Simulation summary

bismuth diselenide (space group C2/m), nitrogen-on-selenium substitution, Wyckoff position 4i (0.42, 0, 0.04)
functional: r2SCAN+rVV10 with HSE06 band edges
transition level ε(0/-) measured from the VBM: 0.29 eV
transition level ε(0/-) measured down from the CBM: 0.50 eV

MnSe2O5 (space group C2/c)
functional: r2SCAN+U
conduction-band density-of-states effective mass: 8.6 mₑ
effective density of states in the conduction band at 300 K: 6.4e+20 cm^-3
energy difference from the first conduction band to the next with the same spin: 0.00 eV
hole effective mass: 4.1 mₑ
m_h* (DOS): 6.0 mₑ
valence band effective density of states N_v at 300 K: 3.7e+20 cm^-3

Ga₃AlN₃P (space group R3m)
functional: r²SCAN
heat of formation: -0.60 eV per atom

NaFeO2 (space group P41212)
functional: r2SCAN+U and HSE06
wavenumber of the highest-lying longitudinal polar phonon: 756 cm^-1